{"compound": "RhPt₃", "space_group": "Pm3̄m", "method": "DFT (PBEsol)", "conventional cell volume (4 atoms) [Å³]": 58.59}
{"compound": "ScAuZnAl", "space_group": "F-43m", "method": "r2SCAN meta-GGA", "conventional cell volume (Z = 4) [Å³]": 269.4}
{"compound": "Pb₂Cd₃ZnSe₆", "space_group": "P4/mmm", "method": "r2SCAN meta-GGA", "conventional cell volume [Å³]": 295.7, "number of formula units Z": 1}
{"compound": "SrPb₂S₃", "space_group": "Immm", "method": "r2SCAN+rVV10", "conventional cell volume [Å³]": 319.4, "number of formula units Z": 2, "volume per atom [Å³]": 26.62}
{"compound": "MnBAsO", "space_group": "Pmc21", "method": "DFT (PBEsol)", "conventional cell volume (Z = 2) [Å³]": 105.2}
{"compound": "Sc₃CoAg", "space_group": "Fmmm", "method": "r2SCAN meta-GGA", "conventional cell volume [Å³]": 775.6, "number of atoms in the cell": 40}
{"compound": "Y₂ScIn₃Se₆", "space_group": "C2/m", "method": "r2SCAN+SOC", "conventional cell volume [Å³]": 661.1, "number of formula units Z": 2}
{"compound": "V₄Rh₅Cu", "space_group": "P4/mmm", "method": "r2SCAN meta-GGA", "conventional cell volume [Å³]": 133.9, "number of atoms in the cell": 10}
{"compound": "Re3RuO", "space_group": "P-3m1", "method": "r2SCAN meta-GGA", "conventional cell volume (10 atoms) [Å³]": 135.6}
{"compound": "Nb2RhCu3Al2", "space_group": "P3m1", "method": "HSE06 hybrid DFT", "conventional cell volume (Z = 1) [Å³]": 116.8}
{"compound": "monoclinic HfO₂", "method": "r2SCAN+D3(BJ)", "conventional cell volume [Å³]": 137.3, "number of atoms in the cell": 12}
{"compound": "orthorhombic PtSi", "method": "DFT (PBE)", "conventional cell volume [Å³]": 123.0, "number of formula units Z": 4, "volume per atom [Å³]": 15.37}
{"compound": "WMo₃Se₈", "space_group": "P6̄m2", "method": "rVV10", "conventional cell volume [Å³]": 257.4, "number of formula units Z": 1}
{"compound": "Ta₅W₄C₁₀", "space_group": "P1̄", "method": "r2SCAN meta-GGA", "conventional cell volume [Å³]": 213.4, "number of atoms in the cell": 19, "volume per atom [Å³]": 11.23}
{"compound": "La₂PAs", "space_group": "P4/mmm", "method": "DFT (PBEsol)", "conventional cell volume [Å³]": 110.4, "number of atoms in the cell": 4}
{"compound": "Ba₂Lu₂O₅", "space_group": "Ima2", "method": "r2SCAN meta-GGA", "conventional cell volume [Å³]": 640.6, "number of formula units Z": 4}